Li5VB4 (space group R-3m) by phonons alone in r2SCAN, at 300 K => electron mean free path λ at 300 K (r2SCAN) 12.8 nm
LiMgPdPt (space group F-43m) by phonons alone in r2SCAN, at 300 K => electron mean free path λ at 300 K (r2SCAN) 43.3 nm
Ga5ZnZr2 (space group I4/mmm, No. 139) by phonons alone in r2SCAN, at 300 K => electron mean free path λ at 300 K (r2SCAN) 10.3 nm
Pt2InSb (space group P-3m1) by phonons alone in r2SCAN, at 300 K => electron mean free path λ at 300 K (r2SCAN) 9.6 nm
Hg2Pd3 (space group I4/mmm, No. 139) by phonons alone in r2SCAN, at 300 K => electron mean free path λ at 300 K (r2SCAN) 36.7 nm
MgSiZn (space group F-43m, No. 216) by phonons alone in r2SCAN, at 300 K => electron mean free path λ at 300 K (r2SCAN) 13.7 nm
Ge2Ir2La (space group I4/mmm, No. 139) by phonons alone in r2SCAN, at 300 K => electron mean free path λ at 300 K (r2SCAN) 10.9 nm
AlNaSn (space group P4/nmm, No. 129) by phonons alone in r2SCAN, at 300 K => electron mean free path λ at 300 K (r2SCAN) 4.9 nm